Simulation summary

## CoRhSr2Si2 in P-4m2
TM results
density of states within about 0.2 eV of the Fermi level: 0.511 states/eV per atom